DFT results

Calculations on KVO(PO₄) (space group P2₁2₁2₁) with r2SCAN+U yield an electron mass (along a) of 24 m_e, an electron mass (along b) of 32 m_e and an electron mass (along c) of 42 m_e.
With r2SCAN+rVV10, we obtain for BiAsTeSe₂ (space group R3m) an electron mass (in the ab plane) of 0.11 m_e and an electron mass (along c) of 0.30 m_e.
Calculations on Cr₃Am(BO₃)₄ (space group C2) with r2SCAN+U yield an electron mass (at 6° from c) of 18 m_e.
With r2SCAN+rVV10, we obtain for RbInI4 (space group R3c) an electron mass (in the ab plane) of 1.0 m_e and an electron mass (along c) of 1.2 m_e.
Calculations on Na3MnIn3S8 (space group R-3m) with r2SCAN meta-GGA yield an electron mass (in the ab plane) of 1.6 m_e and an electron mass (along c) of 3.5 m_e.
Calculations on Ac₂NiRhO₆ (space group P2₁/c) with r2SCAN+U yield an electron mass (along b) of 8.1 m_e and an electron mass (at 19° from the normal to the bc plane) of 14 m_e.
Calculations on Li₂AlBS₄ (space group I4̄) with r2SCAN meta-GGA yield an electron mass (in the ab plane) of 0.47 m_e and an electron mass (along c) of 0.40 m_e.
With r2SCAN meta-GGA, we obtain for Pm6CrSi2S14 (space group P1) an electron mass (at 2° from the normal to the bc plane) of 0.65 m_e, an electron mass (at 3° from the normal to the ab plane) of 1.4 m_e and an electron mass (along b) of 2.5 m_e.
With r2SCAN+rVV10, we obtain for C₅H₉Br₃O₂ (space group P2₁/m) an electron mass (at 9° from c) of 1.1 m_e, an electron mass (at 9° from the normal to the bc plane) of 2.4 m_e and an electron mass (along b) of 18 m_e.
Calculations on TlCl3 (space group C2/m) with r2SCAN+rVV10 yield an electron mass (at 13° from the normal to the ab plane) of 0.50 m_e, an electron mass (at 13° from a) of 0.62 m_e and an electron mass (along b) of 0.63 m_e.
Calculations on C₁₄H₁₅N₅S (space group P1̄) with r2SCAN+rVV10 yield an electron mass (at 5° from [101]) of 2.2 m_e, an electron mass (at 13° from the normal to the ac plane) of 11 m_e and an electron mass (at 22° from [10−1]) of 31 m_e.
With r2SCAN+rVV10, we obtain for C₇H₅FeNO₅ (space group P2₁/c) an electron mass (along a) of 1.2 m_e, an electron mass (normal to the ab plane) of 19 m_e and an electron mass (along b) of 33 m_e.